DFT results

a-W70N30 (at.%) | r2SCAN meta-GGA (remark: a learned potential made the glass; this method failed its lab check) | total thermal conductivity (600 K): 8.23 W/(m K)
low-cristobalite AlPO4 (C2221) | r2SCAN meta-GGA | lowest optical phonon at the zone centre (negative if imaginary): 55.13 cm⁻¹
Ti2NiRh2 (Cmc2_1) | r2SCAN meta-GGA | mean Bader charge (Ti): 1.45 e | mean Bader charge (Ni): -0.65 e | mean Bader charge (Rh): -1.12 e
Sc8C3NS4 (R-3m) | r2SCAN meta-GGA | width of hyperbolic range: 0.01 eV | mean interband ε2 from 800 to 2500 nm: 0.20
ordered Mg0.5Zn0.5Se (Cm) | r2SCAN+rVV10 | isochoric specific heat at 298 K: 0.375 J/(g K)
CaMg5(CO3)(PO4)3(OH) (P-1) | r2SCAN+rVV10 | elastic constant (C45): 7.5 GPa | elastic constant (C46): -1.8 GPa | elastic constant (C56): -0.8 GPa
CaBiO3 (R3) | r2SCAN shifted to the HSE06 gap | computed onset above band gap: 0.53 eV | onset of direct absorption at 10 per μm: 2.30 eV | direct absorption at 589 nm: 0.00 per μm | efficiency of an ideal solar cell 0.5 μm thick by direct absorption: 12.0 %
Sr2InGa7 (P-4m2) | r2SCAN meta-GGA | colour CIELAB (L*): 81 | colour CIELAB (a*): 2 | colour CIELAB (b*): -4 | colour CIELAB (C*): 4
LuP3O9 (lutetium metaphosphate) (Cc), at 300 K | r2SCAN meta-GGA | cubic forces at classical thermal displacements percent of harmonic: 13
Na4AuSn (Fmmm) | r2SCAN meta-GGA | unscreened plasma energy of free electrons: 3.39 eV | least unscreened plasma energy over polarisations: 2.45 eV | lowest plasmon: 9.04 eV | sunlight absorbed by an opaque piece: 46 % | daylight through a 10 nm film: 35 % | width of hyperbolic range: 0.00 eV
KVO(PO4) (Pna21) | r2SCAN+U | electrons per atom (filled shells, K 3p): 6.0 | band centre from the valence band top (filled shells, K 3p): -12.44 eV | electrons per atom (filled shells, V 3d): 2.9 | band centre from the valence band top (filled shells, V 3d): -3.54 eV | electrons per atom (filled shells, P 3p): 1.0 | band centre from the valence band top (filled shells, P 3p): -6.22 eV
CaAl2SiN4 (Pmn21) | r2SCAN meta-GGA | highest polar longitudinal frequency: 971 cm-1
C10H16N6O6 (P2_1/c) | r2SCAN+rVV10 | energy above hull: 380 meV/atom | cohesive energy: 4.44 eV/atom | density: 1.60 g/cm³
In2V2O7 (Cm) | r2SCAN+U | elastic constant (C46): 7.2 GPa
Bi2SeS2 (Pnma) | r2SCAN+D4 | density: 7.08 g/cm³ | energy above competing phases: 12 meV/atom
Y2MgCo2 (Immm) | r2SCAN meta-GGA | shear modulus: 29.4 GPa | Poisson ratio: 0.30 | density: 5.26 g/cm³ | hydrostatic bulk modulus: 63.5 GPa | universal anisotropy index: 0.37